Calculated properties

r2SCAN+U gives MnVO(PO4) (C2/c) a unit cell volume of 365.1 Å³ and a number of atoms in the cell of 32.
SevenNet-0 (machine-learned potential) predicts that Zr4C2AsSe (P-6m2) has a volume of the conventional unit cell (Z = 1) of 133.4 Å³ and a volume per atom of 16.68 Å³.
MACE-MPA-0 (machine-learned potential) gives MgSn2Zn4O7 (R3m) a unit cell volume (hexagonal axes) of 587.4 Å³ and a number of formula units Z of 3.
SCAN+rVV10 predicts that K2BaSrI6 (R3) has a unit cell volume (hexagonal axes) of 1473 Å³, a number of formula units Z of 3 and a volume per atom of 49.11 Å³.
revPBE gives Mg2SnTiO6 (Pmm2) a unit cell volume (Z = 1) of 143.4 Å³.
HSEsol gives Sr2Br3 (C2/m) a unit cell volume (20 atoms) of 777.0 Å³.
DFT (r2SCAN) predicts that rock-salt baria (Fm-3m) has a conventional cell volume of 174.1 Å³ and a number of formula units Z of 4.
DFT (r2SCAN) gives PbB2HfO6 (R-3) a unit cell volume (hexagonal axes) of 368.9 Å³ and a number of formula units Z of 3.
DFT (r2SCAN) predicts that Ti3W6Co (P4/mmm) has a unit-cell volume (10 atoms) of 154.0 Å³ and a volume per atom of 15.40 Å³.
r2SCAN-L gives Cr4Al (C2/m) a conventional cell volume (10 atoms) of 117.5 Å³ and a volume per atom of 11.75 Å³.
Stillinger-Weber (force field) predicts that Cd3HgS3Te (Pmm2) has a conventional cell volume of 214.9 Å³ and a number of formula units Z of 1.
DFT (r2SCAN) gives MgIn8Ga6 (R-3) a cell volume (hexagonal axes) of 1084 Å³ and a number of formula units Z of 3.
DFT (r2SCAN) gives Tb3Ga8 (C2/m) a cell volume of 437.1 Å³ and a number of formula units Z of 2.
DFT (LDA) predicts that KHSe (I4mm) has a conventional cell volume of 150.1 Å³ and a number of atoms in the cell of 6.
DFT (r2SCAN) predicts that Ti4N3 (R-3m) has a cell volume (hexagonal axes) of 224.1 Å³ and a number of atoms in the cell of 21.
PET-OMat-S (machine-learned potential) gives rutile ruthenium oxide a conventional cell volume (6 atoms) of 63.69 Å³.
DFT (r2SCAN) predicts that Cu4Ni5O9 (C2/m) has a unit-cell volume (Z = 2) of 340.2 Å³.
DFT (r2SCAN) predicts that Gd2MgCo2 (Cmmm) has a unit cell volume (10 atoms) of 221.6 Å³ and a volume per atom of 22.16 Å³.
DFT-PBEsol predicts that FrRbK2OBr2 (I4mm) has a unit cell volume (Z = 2) of 481.5 Å³.
DFT (r2SCAN) gives Cr4Ru (I4/m) a unit cell volume (Z = 2) of 118.3 Å³.
hybrid DFT (HSE06) gives BaPt2Cu2Au (Cccm) a cell volume of 458.4 Å³ and a number of formula units Z of 4.
DFT (r2SCAN) gives K2LiCaAu (P21/m) a cell volume (Z = 12) of 2509 Å³.
Stillinger-Weber (force field) gives Cd4ZnSeTe4 (I-4m2) a volume of the conventional unit cell of 629.9 Å³ and a number of formula units Z of 2.
r2SCAN+rVV10 gives vacancy-ordered double perovskite potassium hexachlorotitanate(IV) (Fm-3m) a volume of the unit cell (Z = 4) of 908.3 Å³.
DFT (LDA) predicts that BeGeAs2 (R3m) has a conventional cell volume (hexagonal axes) of 232.8 Å³ and a number of atoms in the cell of 12.
r2SCAN+SOC predicts that Ga3NAsSb (Imm2) has a unit cell volume of 241.2 Å³ and a number of atoms in the cell of 12.
DFT (r2SCAN) predicts that CaMgNi2In4 (Amm2) has a cell volume V (16 atoms) of 322.7 Å³.
hybrid DFT (HSE06) gives BaCo2Ge (P63/mmc) a unit cell volume of 185.4 Å³ and a number of formula units Z of 2.
DFT-PBEsol predicts that GeSiO4 (P321) has a volume of the conventional unit cell of 201.1 Å³ and a number of formula units Z of 2.
GFN1-xTB (tight binding) gives 4H-elemental silicon (P63/mmc) a unit cell volume of 176.0 Å³ and a number of atoms in the cell of 8.
DFT (LDA) predicts that InAl2AsP2 (P3m1) has a volume of the conventional unit cell of 134.1 Å³ and a number of formula units Z of 1.
DFT (r2SCAN) gives Ca3CeNp2N6 (C2/m) a unit cell volume of 370.6 Å³ and a number of atoms in the cell of 24.